| Compound | Space group | Theory | Volume of the unit cell [Å³] | Number of formula units Z | Volume per atom [Å³] |
|---|---|---|---|---|---|
| MgCo2 | Fd-3m | MACE-MPA-0 (machine-learned potential) | 323.3 | 8 | 13.47 |